Calculated properties

| Compound | Symmetry | Case | Functional | Remark | Formation enthalpy [eV per atom] |
|---|---|---|---|---|---|
| ZrPtNi$_3$Pd | #8 | Cm ordering, 42% unlike pairs | DFT-HSE06 | doubtful: it includes the strain energy of another functional's geometry | -0.46 |
| Fe$_{1.5}$Ni$_{1.5}$Ge | #221 | disordered solid solution | DFT-r2SCAN | - | -0.11 |
| CoRh$_3$Al$_4$ | #123 | - | DFT-r2SCAN | - | -1.01 |
| Ni9Si4B2 | I-42m | - | DFT-r2SCAN | - | -0.46 |
| TiW$_3$ | #71 | - | RPA@r²SCAN | - | -0.02 |
| CoPt3 | Pm-3m | - | DFT-r2SCAN | - | -0.13 |
| Co4Ni2Al5In | I4/mmm | - | DFT-r2SCAN | - | -0.41 |
| Ba$_4$P$_2$O | #139 | - | r²SCAN+rVV10 | - | -1.71 |
| NaTh$_2$N$_3$ | #194 | - | DFT-r2SCAN | - | -1.43 |
| NiRuRh$_6$ | #123 | - | DFT-r2SCAN | - | 0.02 |
| MgPaSbO$_6$ | #163 | - | DFT-r2SCAN | - | -2.79 |
| SeS | C2 | - | r²SCAN+rVV10 | - | 0.05 |
| Hf6Sb2As | P-62m | - | DFT-r2SCAN | - | -0.62 |
| Ba$_3$GeS$_5$ | #215 | - | WC | doubtful: it includes the strain energy of another functional's geometry | -1.56 |
| BiCuOSe (bismuth copper selenium oxide) | #129 | - | SCAN | - | -0.61 |
| HfHTeCl | #160 | - | r²SCAN+rVV10 | - | -1.21 |
| RbNpVBr$_6$ | #163 | - | r²SCAN+U | - | -1.71 |
| C$_{12}$H$_{11}$N$_3$O$_3$ | #2 | - | r²SCAN+rVV10 | - | -0.15 |
| Tl$_2$MgBr$_2$Cl$_2$ | #139 | - | DFT-r2SCAN | - | -1.53 |
| MAX-phase Zr$_2$GaC | - | - | DFT-r2SCAN | - | -0.83 |
| TaWTi2Si4 | Pmm2 | - | DFT-PBEsol | - | -0.40 |
| CoRuZnSn | #216 | - | DFT-r2SCAN | - | 0.00 |
| CdMgZnSSe$_2$ | #9 | - | WC | - | -0.87 |
| BiSe$_2$ (bismuth diselenide) | #1 | - | r²SCAN+rVV10 | - | -0.26 |
| Mg$_3$Pd$_7$P$_2$ | #65 | - | DFT-r2SCAN | - | -0.59 |
| La2GeSi | Pmc21 | - | DFT-r2SCAN | - | -0.86 |
| FeCo$_3$Zn$_2$ | #65 | - | DFT-r2SCAN | - | 0.00 |
| Ba$_6$Ga$_2$O | #14 | - | DFT-r2SCAN | - | -0.83 |
| MgCo2Zn3SnSi | P3m1 | 2 + 2 superlattice | vdW-DF2 | doubtful: it includes the strain energy of another functional's geometry | 0.05 |
| Rb$_2$HgNpCl$_6$ | #146 | - | r²SCAN+U | - | -1.95 |
| MgYPt$_4$Al$_2$ | #166 | - | PET-OMat-S (machine-learned potential) | - | -1.02 |
| BeGePAs | #24 | - | PET-OMAD-S (machine-learned potential) | - | -0.21 |